## PON (phosphoryl nitride) (space group I212121, No. 24)
r²SCAN + spin-orbit coupling results
valence-band spin splitting: 0.00 meV
SOC-induced conduction-band spin splitting: 0.00 meV

## MgTi2O5 (magnesium dititanate) (space group C2/c, No. 15), temperature: 300, mass of: Mg, mass: 52.0
Boltzmann equation in r²SCAN+U, with Mg's mass set to 52 results
relative coherence contribution to the lattice thermal conductivity at 300 K (BTE, r2SCAN+U, mass of one element modified): 9.45 %
four-phonon scattering fraction for heat-carrying phonons at 300 K (BTE, r2SCAN+U, one element's mass changed): 4.8 %
mean free path Λ50 at which the normalised cumulative κ_lat reaches 0.5 (r²SCAN+U BTE, one element's mass modified, T = 300 K): 32.8 nm
a-axis lattice thermal conductivity at 300 K (BTE, r2SCAN+U, atomic mass of one element modified): 7.22 W m-1 K-1
κph along b (300 K, Peierls–Boltzmann equation, r²SCAN+U, mass substitution on one element): 7.21 W m-1 K-1
κL along c at 300 K (r2SCAN+U BTE, modified mass for one element): 8.40 W m-1 K-1

## CuHg2GaSe4 (space group I-42m)
r²SCAN+rVV10 results
4p-projected electron count per Ga site in the occupied bands: 1.7
4p-projected electron count per Se site in the occupied bands: 4.8
EF-referenced center of mass of the occupied Se 4p partial DOS: -3.28 eV

## CoPS (space group Pbca)
HSE06 + spin-orbit coupling results
intrinsic S at 900 K: 526 uV/K

## Sc2P3N7 (space group P-421m), at 600 K
r²SCAN results
lattice thermal conductivity (κl) along [100]: 4.8 W m-1 K-1
lattice thermal conductivity along [010]: 4.8 W m-1 K-1
c-axis lattice thermal conductivity: 4.5 W m-1 K-1

## Cu3PSe2S2 (space group Pmn21, No. 31), Se_i, in the growth that favours it most
r²SCAN with HSE06 band edges results
remark: further charges may be stable
formation energy E_f of the defect with charge -2 for a Fermi level at the top of the valence band: 5.71 eV

## Pnma Ni2Si(100) on P61 In2Se3(10-10)
r²SCAN+rVV10 results
remark: this method failed a lab check: work of separation
interface separation energy: 1.63 J/m²

## HfCrAl (space group Imma, No. 74)
r²SCAN + spin-orbit coupling results
magnetocrystalline anisotropy constant: 0.98 MJ/m³
magneto-crystalline anisotropy energy E_MCA: 0.31 meV per magnetic atom

## CrNi2Ga2 (space group Cmcm, No. 63)
r²SCAN results
volume per atom: 12.3 Å³ per atom

## Sr2NiRh3Sb4 (space group P-4m2, No. 115)
r²SCAN results
interband ε2 at 3 eV: 5.7
interband ε2 at 5 eV: 7.8

## Na2UO4 (space group P2/m)
r²SCAN+rVV10 results
ρ: 5.54 g/cm³
decomposition energy ΔEd (compound minus competing phases): 33 meV/atom
energy of cohesion: 5.61 eV/atom
experiment: Na2UO4 (phase not stated): density 5.51 g/cm³

## TiPtCu (space group I4mm)
r²SCAN results
width of the hyperbolic region: 0.00 eV
mean interband ε″ (800–2500 nm): 16